Simulation summary

compound & space group & case & measured & functional & remark & result \\
\hline
Co$_{9}$Cr$_{2}$Fe & P4/mmm & - & - & DFT-r2SCAN & - & electrons per atom (filled shells, Cr 3d) 5.0; band centre from the Fermi level (filled shells, Cr 3d) -2.87 eV; electrons per atom (filled shells, Fe 3d) 6.7; band centre from the Fermi level (filled shells, Fe 3d) -3.08 eV; electrons per atom (filled shells, Co 3d) 7.8; band centre from the Fermi level (filled shells, Co 3d) -2.72 eV \\
Be$_{2}$F$_{8}$LiNa$_{3}$ & C2/m & - & - & DFT-r2SCAN & - & formation energy -3.26 eV/atom \\
Sc2PdPt9 & P4/mmm & - & - & DFT-r2SCAN & - & states at Fermi level with spin-orbit coupling 0.95 per eV per atom \\
Mo$_{3}$N$_{2}$ & R$\bar{3}$m & - & - & DFT-r2SCAN & - & reflectance (450 nm) 47 %; reflectance (550 nm) 50 %; reflectance (633 nm) 48 %; reflectance (650 nm) 48 % \\
AlInO$_{4}$Zn & Cmcm & - & - & DFT-r2SCAN & - & percent change of axes for 1 percent of volume (a) 0.47; percent change of axes for 1 percent of volume (b) 0.28; percent change of axes for 1 percent of volume (c) 0.25 \\
CaCuLaSSe$_{2}$ & Cmcm & - & - & DFT-r2SCAN & - & distance to the next valence band 0.00 eV \\
O$_{6}$Sr$_{3}$Ta & P2$_{1}$/c & - & - & DFT-r2SCAN & - & elastic constant (C46) -5.7 GPa \\
Bi$_{4}$GeTe$_{7}$ & P$\bar{3}$m1 & neutral Bi vacancy (VBi), site 2d at 1/3 2/3 0.15, Bi-rich & - & r²SCAN+rVV10 & - & unrelaxed formation energy 2.68 eV \\
Ca$_{3}$P$_{4}$Pd$_{2}$Zn$_{2}$ & P$\bar{3}$m1 & - & - & DFT-r2SCAN & - & mean Bader charge (Ca) 1.45 e; mean Bader charge (Pd) -0.58 e; mean Bader charge (Zn) 0.63 e; mean Bader charge (P) -1.11 e \\
Cr$_{9}$W$_{4}$ & R$\bar{3}$m & - & - & DFT-r2SCAN & - & resistivity times mean free path along worst axis 27.5 ×10⁻¹⁶ Ω m² \\
AgH$_{4}$MoNSe$_{4}$ & P1 & - & - & r²SCAN+rVV10 & - & formation energy -0.35 eV/atom \\
Cl$_{3}$Na$_{2}$Tl & Pmc2$_{1}$ & - & - & r²SCAN shifted to the HSE06 gap with spin–orbit coupling & - & refractive index at 589 nm (along a) 1.89; refractive index at 589 nm (along b) 1.88; refractive index at 589 nm (along c) 1.89 \\
P4$_{3}$2$_{1}$2 Y$_{2}$Ge$_{2}$O$_{7}$ (100) grown on F$\bar{4}$3m BeS (111)B, coincidence cell 2 & - & - & - & r²SCAN+rVV10 with HSE06 band edges & - & valence offset (film less substrate) -2.56 eV; conduction offset (film less substrate) -0.810 eV \\
Sr2YMoO6 & P21/c & - & - & r²SCAN+U & - & bulk over shear modulus 2.09; longitudinal sound speed 6.60 km/s; transverse sound speed 3.57 km/s; mean sound speed 3.98 km/s; Debye temperature 493 K; minimum lattice thermal conductivity 1.3 W/(m K) \\
AuCoNi$_{8}$Sn$_{2}$ & P3m1 & - & - & DFT (LDA) & doubtful: it includes the strain energy of another functional's geometry & formation energy -0.04 eV/atom \\
BaGa$_{2}$NiRh & I$\bar{4}$m2 & - & - & DFT-r2SCAN & - & resistivity from phonons at 300 K (in the basal plane) 31.41 μΩ cm; resistivity from phonons at 300 K (along c) 21.44 μΩ cm; electron-phonon coupling constant λ 0.345; electrons' mean free path at 300 K 7.307 nm \\
NbNi$_{2}$Zn & Fm$\bar{3}$m & - & - & DFT-r2SCAN & - & permittivity at 633 nm (ε1) 11; permittivity at 633 nm (ε2) 29 \\
RhCuAuIn & Pmmm & - & - & DFT-r2SCAN & - & permittivity at 633 nm (ε1) -0.86; permittivity at 633 nm (ε2) 15 \\
Br$_{8}$Hg$_{2}$PtRb$_{2}$ & C2/m & - & - & r²SCAN+rVV10 & - & mean Bader basin volume (Rb) 27.6 Å³; mean Bader basin volume (Hg) 24.0 Å³; mean Bader basin volume (Pt) 23.2 Å³; mean Bader basin volume (Br) 34.9 Å³ \\
silver sodium nitrite & Fdd2 & - & density = 3.26 g/cm³ (II, 298 K) & DFT-r2SCAN & - & energy above hull 143 meV/atom; cohesive energy 3.66 eV/atom; density 3.37 g/cm³ \\
BeZrN2 & P3m1 & - & - & DFT-r2SCAN & - & density 5.00 g/cm³; energy above competing phases 192 meV/atom; cohesive energy 6.14 eV/atom \\
hexagonal lanthana & - & native O interstitial (O$_{\mathrm{i}}$) & - & DFT-HSE06 & shallow levels aren't counted & lowest stable charge -2 e \\
Cs2La2PaS6 & C2/m & - & - & r²SCAN+rVV10 & - & volume 34.2 Å³/atom \\
La$_{3}$P$_{4}$Sn & Pm$\bar{3}$m & - & - & HLE17 & doubtful & density of states within about 0.4 eV of the Fermi level 0.285 states/eV per atom \\
amorphous (SnO$_2$)$_{0.766}$(Ga$_2$O$_3$)$_{0.143}$(HfO$_2$)$_{0.091}$ & - & - & - & r²SCAN with HSE06's shift & a learned potential made the glass & refractive index at 633 nm 2.041 \\
PbZrO3 & Pbam & Al on Zr's site, in the growth that favours it most & - & r²SCAN with HSE06 band edges & - & formation energy with Fermi level at valence band top (charge -1) 2.24 eV \\
Hg$_{2}$Nd & P6/mmm & - & - & DFT-r2SCAN & - & shear modulus 29.6 GPa; Young's modulus 77.2 GPa; Poisson ratio 0.30; density 11.9 g/cm³; hydrostatic bulk modulus 60.3 GPa; universal anisotropy index 0.69 \\
In$_{3}$Sc$_{2}$Se$_{6}$Y & C2/m & holes in the valence band & - & r²SCAN with spin–orbit coupling & The undoped crystal's own electrons and holes change the coefficient by 10 μV/K or more up to 10¹⁸ per cm³ at 600 K and up to 10¹⁹ at 900 K, and the second set's often at heavier doping and lower temperature too. Those values hang on the gap, and on giving electrons and holes the same relaxation time. r2SCAN usually makes a gap too narrow & Seebeck coefficient at 900 K (doping 1e+18 per cm³) 180 μV/K; Seebeck coefficient at 900 K (doping 1e+19 per cm³) 214 μV/K; Seebeck coefficient at 900 K (doping 1e+20 per cm³) 109 μV/K \\
Nb$_{2}$NiS$_{4}$Se$_{2}$ & C2/m & - & - & r²SCAN+rVV10 & - & elastic constant (C11) 39.0 GPa; elastic constant (C12) 13.7 GPa; elastic constant (C13) 21.7 GPa; elastic constant (C22) 168 GPa; elastic constant (C23) 26.8 GPa; elastic constant (C33) 160 GPa \\
CeCsCuS$_{3}$ & Cmcm & - & - & r²SCAN+rVV10 & - & energy above hull 0.0 meV/atom; cohesive energy 4.71 eV/atom; density 4.55 g/cm³ \\
CrCuS$_{4}$Zr & Imma & - & - & DFT-r2SCAN & - & Neel temperature 68 K; mean field temperature 99 K; Curie Weiss temperature -7.2 K; magnon bandwidth 29 meV; fastest magnon speed 7.0 km/s; slowest magnon speed 4.3 km/s \\
KAgHfTe2Se & P21/m & Tb on Ag's site & - & r²SCAN+rVV10 with HSE06 band edges & further charges may be stable & zero phonon line (electron capture at charge +2) 0.33 eV; relaxation energy (electron capture at charge +2) 0.20 eV; mean phonon energy (electron capture at charge +2) 11 meV; lower bound on the Huang Rhys factor (electron capture at charge +2) 17.5; classical barrier to nonradiative capture (electron capture at charge +2) 0.02 eV \\